Simulation summary

Calculations on cubic Li₆O₅AsBr (#216) with hybrid DFT (HSE06) yield a calculated direct band gap of 5.65 eV and a bandgap calculated with spin–orbit coupling (SOC) of 5.59 eV.

With hybrid DFT (HSE06), we obtain for Sr2CaGaN3 (P4/mmm) an atomic volume of 18.5 Å3/atom.

Calculations on Zr incorporated on the Hf site in glassy Al₂₅Hf₁₂.₅O₆₂.₅ (at.%) with hybrid DFT (HSE06) (remark: this method missed its lab check; a learned potential made the glass) yield a σ[ε_vert(-1→0) − E_VBM] over sites of 0.26 eV.

With hybrid DFT (HSE06), we obtain for KLiCuPO4 (P21212) an atomic volume of 12.6 Å3/atom.